DFT results

monoclinic SrMo3O10 (P2_1/c, monoclinic) was studied in r²SCANh, where its calculated E_g^dir equals 3.50 eV, its calculated band-gap energy (incl. SOC) equals 3.48 eV, its ρ equals 4.82 g/cm3 and its energy above the convex hull of competing phases equals 35 meV per atom. monoclinic ZrMo2O8 (C2/m, monoclinic) was studied in r²SCAN+rVV10, where its calculated E_g^dir equals 3.47 eV. Within hybrid DFT (HSE06), monoclinic TlLaW2O8 (C2/c, monoclinic) is found to have a calculated E_g^dir of 4.70 eV and a calculated band-gap energy (incl. SOC) of 4.54 eV. monoclinic Ba3AgTa2O9 (C2/m, monoclinic) was studied in hybrid DFT (HSE06), where its calculated E_g^dir equals 2.03 eV and its calculated band-gap energy (incl. SOC) equals 1.87 eV. Within DFT (r2SCAN), tetragonal Ti2OsPdSb2 (I-42d, tetragonal) is found to have a calculated E_g^dir of 0.98 eV and a calculated band-gap energy (incl. SOC) of 0.76 eV. Within hybrid DFT (HSE06), rhombohedral C21H30AgF6Sb (R3, rhombohedral) is found to have a calculated E_g^dir of 4.65 eV, a calculated band-gap energy (incl. SOC) of 4.63 eV and a calculated smallest direct gap including spin–orbit coupling (SOC) of 4.65 eV. C10H10N2O8 (P-1) was studied in hybrid DFT (HSE06), where its calculated E_g^dir equals 3.52 eV and its calculated band-gap energy (incl. SOC) equals 3.50 eV. RhF4 (P21/c) was studied in hybrid DFT (HSE06), where its calculated E_g^dir equals 1.82 eV. Within r²SCAN+U, trigonal TlU(PO4)2 (P-3m1, trigonal) is found to have a calculated E_g^dir of 2.62 eV and a calculated band-gap energy (incl. SOC) of 2.33 eV. Within hybrid DFT (HSE06), monoclinic CsGa(SeO4)2 (C2/m, monoclinic) is found to have a calculated E_g^dir of 5.17 eV and a calculated band-gap energy (incl. SOC) of 5.08 eV. Within hybrid DFT (HSE06), Li2AuNpO6 (C2/m) is found to have a calculated E_g^dir of 2.15 eV, a calculated band-gap energy (incl. SOC) of 2.05 eV and a calculated smallest direct gap including spin–orbit coupling (SOC) of 2.07 eV. Within hybrid DFT (HSE06), triclinic C10H18N8O14U (P-1, triclinic) is found to have a calculated E_g^dir of 3.65 eV, a calculated band-gap energy (incl. SOC) of 3.46 eV and a calculated smallest direct gap including spin–orbit coupling (SOC) of 3.46 eV.